First-principles data

Within r2SCAN+rVV10, NbTeSe4 in C2/c, monoclinic is found to have an unscreened Drude ħω_p of 1.86 eV, a lowest bare plasma energy over all polarisations of 1.16 eV, a ħω of the lowest plasmon of 19.98 eV, a solar absorptance at zero transmittance of 54 % and a spectral extent of optical hyperbolicity of 0.00 eV.
Ti2Pt8Si in Immm was studied in r²SCAN, where its unscreened Drude ħω_p equals 1.98 eV, its lowest bare plasma energy over all polarisations equals 1.78 eV, its ħω of the lowest plasmon equals 23.45 eV, its solar absorptance at zero transmittance equals 41 %, its luminous transmittance of a 10 nm thick film equals 13 % and its spectral extent of optical hyperbolicity equals 0.00 eV.
Hf2Ni9Sn in P4/mmm, tetragonal was studied in r²SCAN, where its unscreened Drude ħω_p equals 2.00 eV, its lowest bare plasma energy over all polarisations equals 1.21 eV, its ħω of the lowest plasmon equals 15.75 eV, its Q_LSP (−ε′/ε″) at 633 nm equals 0.21, its solar absorptance at zero transmittance equals 39 % and its luminous transmittance of a 10 nm thick film equals 17 %.
Rh3Al in I4/mmm, tetragonal was studied in r²SCAN, where its unscreened Drude ħω_p equals 3.27 eV, its lowest bare plasma energy over all polarisations equals 3.17 eV, its ħω of the lowest plasmon equals 22.19 eV, its Q_LSP (−ε′/ε″) at 633 nm equals 0.26, its solar absorptance at zero transmittance equals 33 % and its luminous transmittance of a 10 nm thick film equals 14 %.
Within r²SCAN, Li3WRh4 in I4/mmm is found to have an unscreened Drude ħω_p of 4.70 eV, a lowest bare plasma energy over all polarisations of 4.35 eV, a ħω of the lowest plasmon of 9.80 eV, a Q_LSP (−ε′/ε″) at 633 nm of 0.17, a solar absorptance at zero transmittance of 35 % and a luminous transmittance of a 10 nm thick film of 16 %.
Y10Ge3As3 in P-62m was studied in r²SCAN, where its unscreened Drude ħω_p equals 2.06 eV, its lowest bare plasma energy over all polarisations equals 1.94 eV, its ħω of the lowest plasmon equals 15.06 eV, its solar absorptance at zero transmittance equals 55 %, its luminous transmittance of a 10 nm thick film equals 33 % and its spectral extent of optical hyperbolicity equals 0.00 eV.
Ca2YHfAs4 in P2/m, monoclinic was studied in r²SCAN, where its unscreened Drude ħω_p equals 2.88 eV, its lowest bare plasma energy over all polarisations equals 2.31 eV, its ħω of the lowest plasmon equals 16.11 eV, its solar absorptance at zero transmittance equals 61 %, its luminous transmittance of a 10 nm thick film equals 42 % and its spectral extent of optical hyperbolicity equals 0.00 eV.
La3RhIn3Ge2 in P-62m, hexagonal was studied in r²SCAN, where its unscreened Drude ħω_p equals 2.37 eV, its lowest bare plasma energy over all polarisations equals 2.05 eV, its ħω of the lowest plasmon equals 13.10 eV, its solar absorptance at zero transmittance equals 48 %, its luminous transmittance of a 10 nm thick film equals 21 % and its spectral extent of optical hyperbolicity equals 0.01 eV.